Calculated properties

When Co2Mn2W3O13 [Cmm2] is calculated with GGA-PBE, the volume of the conventional unit cell (Z = 2) is 1218 Å³. When Pd₅In intermetallic [R32, no. 155] is calculated with r2SCAN+SOC, the volume of the conventional unit cell (hexagonal axes, 18 atoms) is 281.1 Å³ and the volume per atom is 15.62 Å³. We ran r²SCAN on AgIn₇Ge₇O₂₄(SO₄) [P1, no. 1] and found that its volume of the conventional unit cell (44 atoms) is 570.7 Å³. When Mg₄HgS₂Se₃ [R3m, no. 160] is calculated with PET-MAD-S 1.6+D3(BJ) (machine-learned potential), the volume of the conventional unit cell (hexagonal axes, 30 atoms) is 752.7 Å³.